First-principles data

Calculations on MoB2O6 in Pmn21 with r2SCAN yield a volume of the conventional unit cell of 220.9 Å³, a number of atoms in the cell of 18 and a volume per atom of 12.27 Å³.
Calculations on InIrS3 in I41/amd with r²SCAN+rVV10 yield a unit cell volume (80 atoms) of 1655 Å³ and a volume per atom of 20.69 Å³.
Calculations on rutile vanadium(IV) oxide in P42/mnm with PBEsol yield a conventional cell volume of 57.49 Å³, a number of atoms in the cell of 6 and a volume per atom of 9.582 Å³.
Calculations on Ba2SiTeS3 in Cc with r2SCAN yield a unit cell volume of 855.3 Å³, a number of formula units Z of 4 and a volume per atom of 30.54 Å³.
Calculations on Ag3In2 in R-3m with r2SCAN yield a unit cell volume (hexagonal axes) of 296.2 Å³ and a number of atoms in the cell of 15.
With r²SCAN+D4, we obtain for AgRh(CO3)2 in P-3c1 a unit cell volume of 228.0 Å³, a number of formula units Z of 2 and a volume per atom of 11.40 Å³.
Calculations on CaO2 in C2/c with r²SCAN+rVV10 yield a volume of the unit cell of 150.0 Å³ and a number of formula units Z of 4.
With r2SCAN, we obtain for Sr2AlBiO6 in I4/m a volume of the unit cell of 250.3 Å³ and a number of atoms in the cell of 20.
Calculations on zirconium monogermanide in Fm-3m with PBEsol yield a unit cell volume (8 atoms) of 158.5 Å³.
With r2SCAN, we obtain for VSi2 in I4/mmm a conventional cell volume of 75.30 Å³, a number of formula units Z of 2 and a volume per atom of 12.55 Å³.
With PET-MAD-S 1.6 (machine-learned potential), we obtain for CSi11 in P3m1 a unit cell volume of 221.8 Å³ and a number of atoms in the cell of 12.
Calculations on Pt2TeCl2 in Ibam with r²SCAN+rVV10 yield a unit cell volume (20 atoms) of 497.6 Å³ and a volume per atom of 24.88 Å³.
Calculations on Si3Te4 in R-3m with r²SCAN+rVV10 yield a cell volume V (hexagonal axes, 21 atoms) of 534.0 Å³.
Calculations on Tl2ZnSnS4 in C2 with PBEsol yield a volume of the conventional unit cell of 412.9 Å³ and a number of formula units Z of 2.
Calculations on lithium manganese dioxide in I41/a with r²SCAN+U yield a cell volume V (Z = 32) of 1157 Å³.
With r²SCAN+rVV10, we obtain for C6H8ClNO2 in P-1 a unit cell volume of 328.7 Å³ and a number of formula units Z of 2.
Calculations on Ir2RhCo2 in Cmcm with PBEsol yield a conventional cell volume (Z = 4) of 248.9 Å³ and a volume per atom of 12.45 Å³.
With r2SCAN, we obtain for BaRh3Pb6 in Cmcm a volume of the unit cell (Z = 4) of 1031 Å³.
With LDA, we obtain for PtIn2SnO6 in R3 a volume of the unit cell (hexagonal axes) of 383.1 Å³, a number of atoms in the cell of 30 and a volume per atom of 12.77 Å³.
Calculations on NaBeBi in P63/mmc with PBEsol yield a unit cell volume (6 atoms) of 145.5 Å³.
Calculations on HfNbN2 in P3m1 with LDA yield a unit cell volume (Z = 1) of 53.72 Å³.
Calculations on CsYIn2Br6 in R3 with r²SCAN+SOC yield a unit cell volume (hexagonal axes) of 1237 Å³ and a number of atoms in the cell of 30.
Calculations on RbLaS2 in R-3m with PET-OMat-S (machine-learned potential) yield a conventional cell volume (hexagonal axes) of 373.5 Å³ and a number of atoms in the cell of 12.
Calculations on pyrite-type tin(IV) oxide with r2SCAN yield a volume of the unit cell (12 atoms) of 132.7 Å³ and a volume per atom of 11.06 Å³.
Calculations on GeSi3 in R-3 with Tersoff (force field) yield a conventional cell volume (hexagonal axes) of 455.0 Å³, a number of atoms in the cell of 24 and a volume per atom of 18.96 Å³.
Calculations on AgCuSn in Amm2 with r2SCAN yield a unit cell volume of 111.5 Å³, a number of atoms in the cell of 6 and a volume per atom of 18.58 Å³.
With MACE-MPA-0 (machine-learned potential), we obtain for FeMoPBi in P3m1 a unit cell volume (4 atoms) of 66.95 Å³.
With PET-OMat-S (machine-learned potential), we obtain for gallium orthoniobate in Pnc2 a cell volume of 133.9 Å³ and a number of formula units Z of 2.
With LDA, we obtain for ZrTiNSe in R3m a volume of the unit cell (hexagonal axes, 12 atoms) of 168.1 Å³.
Calculations on Hf2SnSiO8 in Cmm2 with HSE06 yield a conventional cell volume of 267.0 Å³, a number of formula units Z of 2 and a volume per atom of 11.13 Å³.
With MACE-MPA-0 (machine-learned potential), we obtain for MgZn2 in C2/m a unit cell volume (Z = 4) of 202.1 Å³ and a volume per atom of 16.85 Å³.
With PBEsol, we obtain for Mo5WGe6Si6 in Amm2 a unit cell volume (36 atoms) of 506.0 Å³.